Computed values

* HfZr3O8 in I-42m, H interstitial defect (H_i): DD-RSH-CAM (+/−) level relative to the valence band maximum 4.72 eV, (+/−) level's depth below the conduction band minimum 2.10 eV
* CaGa2As2 in R-3m, substitutional C on the As site (CAs): DFT-HSE06 (0/−) level relative to the valence band maximum 0.00 eV, (0/−) level's depth below the conduction band minimum 0.40 eV
* LaAgOTe in P4/nmm, Ag monovacancy (VAg): DD-RSH-CAM (0/−) level relative to the valence band maximum 0.03 eV, (0/−) level's depth below the conduction band minimum 2.67 eV
* LT-TiPtGe, substitutional C on the Ge site (CGe): r2SCAN with HSE06 band edges (remark: further charges may be stable) (0/4−) level relative to the valence band maximum 1.23 eV, (0/4−) level's depth below the conduction band minimum 0.40 eV
* CdBe2Se3 in Fdd2, interstitial Cd (Cd_i): r2SCAN with HSE06 band edges (2+/+) level relative to the valence band maximum 1.73 eV, (2+/+) level's depth below the conduction band minimum 1.61 eV, (+/0) level relative to the valence band maximum 2.14 eV, (+/0) level's depth below the conduction band minimum 1.20 eV, (0/−) level relative to the valence band maximum 2.95 eV, (0/−) level's depth below the conduction band minimum 0.39 eV
* stannous monofluorophosphate (SnPO3F) in P21/c, substitutional Sb on the Sn site (SbSn): r2SCAN+rVV10 with HSE06 band edges (remark: further charges may be stable) (+/0) level relative to the valence band maximum 2.96 eV, (+/0) level's depth below the conduction band minimum 1.50 eV, (0/−) level relative to the valence band maximum 3.10 eV, (0/−) level's depth below the conduction band minimum 1.35 eV
* Cu2HgSiTe2S2 in C2, substitutional Mg on the Cu site (MgCu): r2SCAN with HSE06 band edges (+/0) level relative to the valence band maximum 1.00 eV, (+/0) level's depth below the conduction band minimum 0.01 eV
* digallium pentatelluride (Ga2Te5) in Cmc21, substitutional As on the Te site (AsTe), site 4a at 0 0.24 0.27: r2SCAN+rVV10 with HSE06 band edges (0/−) level relative to the valence band maximum 0.01 eV, (0/−) level's depth below the conduction band minimum 1.23 eV